First-principles data

SrH₄P₂O₆ (space group P-1, #2) by r²SCAN+rVV10 shifted to the HSE06 gap → refractive index in the long-wavelength limit 1.59, optical permittivity ε_opt 2.53, 589 nm refractive index 1.60, long-wavelength birefringence 0.052, birefringence at a wavelength of 589 nm 0.054, Abbe number 74
UO₂(H₂AsO₄)₂·H₂O (space group C2/c, #15) by r²SCAN+rVV10 shifted to the HSE06 gap → refractive index in the long-wavelength limit 1.72, optical permittivity ε_opt 2.96, 589 nm refractive index 1.74, long-wavelength birefringence 0.125, birefringence at a wavelength of 589 nm 0.122, Abbe number 49
MnMgF₄ (space group Cm, #8) by r²SCAN+U shifted to the HSE06 gap → refractive index in the long-wavelength limit 1.47, optical permittivity ε_opt 2.15, 589 nm refractive index 1.47, long-wavelength birefringence 0.009, birefringence at a wavelength of 589 nm 0.009, Abbe number 87 [expt.: MnMgF4 (phase not stated): refractive index 1.452 (at 589 nm, greatest principal value)]
LaBiCl6 (space group C2/m) by r²SCAN shifted to the HSE06 gap+SOC → refractive index in the long-wavelength limit 1.98, optical permittivity ε_opt 3.90, 589 nm refractive index 2.06, long-wavelength birefringence 0.103, birefringence at a wavelength of 589 nm 0.120, Abbe number 15
K₂Al₂O₇H₆ (space group Aea2, #41) by r²SCAN shifted to the HSE06 gap → refractive index in the long-wavelength limit 1.50, optical permittivity ε_opt 2.25, 589 nm refractive index 1.51, long-wavelength birefringence 0.010, birefringence at a wavelength of 589 nm 0.010, Abbe number 72
VSrKSe₄ (space group P2₁/m, #11) by r²SCAN+rVV10 shifted to the HSE06 gap → refractive index in the long-wavelength limit 2.51, optical permittivity ε_opt 6.31, 589 nm refractive index 3.18, long-wavelength birefringence 0.141, birefringence at a wavelength of 589 nm 0.613, direct absorption edge (α = 1 μm⁻¹) 2.13 eV
RbIn(SeO3)2 (space group Pnma) by r²SCAN shifted to the HSE06 gap → refractive index in the long-wavelength limit 1.77, optical permittivity ε_opt 3.12, 589 nm refractive index 1.80, long-wavelength birefringence 0.085, birefringence at a wavelength of 589 nm 0.091, Abbe number 37
Na3B6O10Cl (space group P212121) by r²SCAN shifted to the HSE06 gap → refractive index in the long-wavelength limit 1.54, optical permittivity ε_opt 2.36, 589 nm refractive index 1.55, long-wavelength birefringence 0.036, birefringence at a wavelength of 589 nm 0.037, Abbe number 71
C₉H₁₁AlO₂Se (space group P-1, #2) by r²SCAN+rVV10 shifted to the HSE06 gap → refractive index in the long-wavelength limit 1.73, optical permittivity ε_opt 3.01, 589 nm refractive index 1.77, long-wavelength birefringence 0.187, birefringence at a wavelength of 589 nm 0.204, Abbe number 27
MgBaSiO₄ (space group P6₃, #173) by r²SCAN shifted to the HSE06 gap → refractive index in the long-wavelength limit 1.65, optical permittivity ε_opt 2.72, 589 nm refractive index 1.67, long-wavelength birefringence 0.001, birefringence at a wavelength of 589 nm 0.001, Abbe number 59
Fe₂P₂O₇ (space group P2₁/c, #14) by r²SCAN+U shifted to the HSE06 gap → refractive index in the long-wavelength limit 1.72, optical permittivity ε_opt 2.96, 589 nm refractive index 1.74, long-wavelength birefringence 0.036, birefringence at a wavelength of 589 nm 0.039, Abbe number 54
LiLaPdSn (space group F-43m) by r²SCAN shifted to the HSE06 gap → refractive index in the long-wavelength limit 4.87, optical permittivity ε_opt 23.7, 589 nm refractive index 3.43, direct absorption edge (α = 1 μm⁻¹) 0.92 eV, calculated E_onset − Eg 0.55 eV, direct absorption edge (α = 10 μm⁻¹) 0.95 eV
VGaO₃ (space group Cmcm, #63) by r²SCAN+U shifted to the HSE06 gap → refractive index in the long-wavelength limit 2.07, optical permittivity ε_opt 4.29, 589 nm refractive index 2.12, long-wavelength birefringence 0.071, birefringence at a wavelength of 589 nm 0.079, Abbe number 31
CuLaPCl (space group R-3m, #166) by r²SCAN+rVV10 shifted to the HSE06 gap → refractive index in the long-wavelength limit 2.96, optical permittivity ε_opt 8.78, 589 nm refractive index 3.76, long-wavelength birefringence 0.068, birefringence at a wavelength of 589 nm 0.041, direct absorption edge (α = 1 μm⁻¹) 1.80 eV
CrHg₂Rb₂Br₄ (space group I4/mmm, #139) by r²SCAN+rVV10 shifted to the HSE06 gap → refractive index in the long-wavelength limit 2.20, optical permittivity ε_opt 4.83, 589 nm refractive index 2.88, long-wavelength birefringence 0.416, birefringence at a wavelength of 589 nm 1.588, direct absorption edge (α = 1 μm⁻¹) 2.05 eV
FrCuCl3 (space group C2/c) by r²SCAN+rVV10 shifted to the HSE06 gap → refractive index in the long-wavelength limit 1.83, optical permittivity ε_opt 3.34, 589 nm refractive index 1.89, long-wavelength birefringence 0.118, birefringence at a wavelength of 589 nm 0.154, direct absorption edge (α = 1 μm⁻¹) 2.73 eV
SnHf₃O₈ (space group P2, #3) by r²SCAN shifted to the HSE06 gap → refractive index in the long-wavelength limit 2.00, optical permittivity ε_opt 4.01, 589 nm refractive index 2.04, long-wavelength birefringence 0.058, birefringence at a wavelength of 589 nm 0.061, Abbe number 46
CsCl-type CaO by r²SCAN shifted to the HSE06 gap → refractive index in the long-wavelength limit 1.94, optical permittivity ε_opt 3.78, 589 nm refractive index 1.98, Abbe number 38, direct absorption edge (α = 1 μm⁻¹) 4.82 eV, calculated E_onset − Eg 0.35 eV [expt.: CaO (cubic, Fm-3m): refractive index 1.837 (293 K); CaO (rocksalt, Fm-3m): electronic permittivity 3.33]
Ag₂SrSe₂ (space group P-3m1, #164) by r²SCAN+rVV10 shifted to the HSE06 gap → refractive index in the long-wavelength limit 2.60, optical permittivity ε_opt 6.74, 589 nm refractive index 2.80, long-wavelength birefringence 0.029, birefringence at a wavelength of 589 nm 0.062, direct absorption edge (α = 1 μm⁻¹) 1.55 eV
Mo₄InS₈ (space group F-43m, #216) by r²SCAN shifted to the HSE06 gap → refractive index in the long-wavelength limit 3.36, optical permittivity ε_opt 11.3, 589 nm refractive index 3.71, direct absorption edge (α = 1 μm⁻¹) 0.94 eV, calculated E_onset − Eg 0.00 eV, direct absorption edge (α = 10 μm⁻¹) 1.22 eV
LuNaK₂P₂ (space group Ibam, #72) by r²SCAN+rVV10 shifted to the HSE06 gap → refractive index in the long-wavelength limit 2.31, optical permittivity ε_opt 5.35, 589 nm refractive index 2.55, long-wavelength birefringence 0.141, birefringence at a wavelength of 589 nm 0.211, direct absorption edge (α = 1 μm⁻¹) 2.78 eV
K2Pu2O7 (space group C2/c) by r²SCAN shifted to the HSE06 gap → refractive index in the long-wavelength limit 2.21, optical permittivity ε_opt 4.87, 589 nm refractive index 2.92, long-wavelength birefringence 0.198, birefringence at a wavelength of 589 nm 0.631, direct absorption edge (α = 1 μm⁻¹) 2.10 eV
ScPb₂KCl₈ (space group P2/m, #10) by r²SCAN+rVV10 shifted to the HSE06 gap → refractive index in the long-wavelength limit 1.87, optical permittivity ε_opt 3.51, 589 nm refractive index 1.93, long-wavelength birefringence 0.040, birefringence at a wavelength of 589 nm 0.041, Abbe number 23
NiTi₃Sb₂P₆O₂₄ (space group R3, #146) by r²SCAN+U shifted to the HSE06 gap → refractive index in the long-wavelength limit 1.82, optical permittivity ε_opt 3.30, 589 nm refractive index 1.39, long-wavelength birefringence 0.036, birefringence at a wavelength of 589 nm 0.607, direct absorption edge (α = 1 μm⁻¹) 1.89 eV
Al₂CuSi₂O₇F₂ (space group Pnma, #62) by r²SCAN shifted to the HSE06 gap → refractive index in the long-wavelength limit 1.59, optical permittivity ε_opt 2.53, 589 nm refractive index 1.60, long-wavelength birefringence 0.052, birefringence at a wavelength of 589 nm 0.056, Abbe number 69
GeAsS (space group Pnna) by r²SCAN+rVV10 shifted to the HSE06 gap → refractive index in the long-wavelength limit 2.84, optical permittivity ε_opt 8.07, 589 nm refractive index 3.14, long-wavelength birefringence 0.121, birefringence at a wavelength of 589 nm 0.133, Abbe number 6.5
infinite-layer SrFeO2 (space group P4/mmm) by r²SCAN+U shifted to the HSE06 gap → refractive index in the long-wavelength limit 2.17, optical permittivity ε_opt 4.72, 589 nm refractive index 2.41, long-wavelength birefringence 0.199, birefringence at a wavelength of 589 nm 0.587, direct absorption edge (α = 1 μm⁻¹) 2.17 eV
ULi₂S₄ (space group Imma, #74) by r²SCAN shifted to the HSE06 gap → refractive index in the long-wavelength limit 2.64, optical permittivity ε_opt 6.95, 589 nm refractive index 2.62, long-wavelength birefringence 0.436, birefringence at a wavelength of 589 nm 0.894, direct absorption edge (α = 1 μm⁻¹) 1.76 eV
BaSe₂ (space group C2/m, #12) by r²SCAN+rVV10 shifted to the HSE06 gap → refractive index in the long-wavelength limit 2.85, optical permittivity ε_opt 8.15, 589 nm refractive index 2.50, long-wavelength birefringence 1.598, birefringence at a wavelength of 589 nm 0.478, direct absorption edge (α = 1 μm⁻¹) 1.46 eV
monoclinic ReTlO₄ by r²SCAN shifted to the HSE06 gap → refractive index in the long-wavelength limit 2.04, optical permittivity ε_opt 4.17, 589 nm refractive index 2.11, long-wavelength birefringence 0.029, birefringence at a wavelength of 589 nm 0.039, Abbe number 22
HfIn₂BaF₈ (space group P2/m, #10) by r²SCAN shifted to the HSE06 gap → refractive index in the long-wavelength limit 1.74, optical permittivity ε_opt 3.02, 589 nm refractive index 1.80, long-wavelength birefringence 0.092, birefringence at a wavelength of 589 nm 0.137, Abbe number 16
Ba3P2O (space group Pbam) by r²SCAN+rVV10 shifted to the HSE06 gap → refractive index in the long-wavelength limit 2.75, optical permittivity ε_opt 7.56, 589 nm refractive index 3.06, long-wavelength birefringence 0.032, birefringence at a wavelength of 589 nm 0.188, direct absorption edge (α = 1 μm⁻¹) 1.63 eV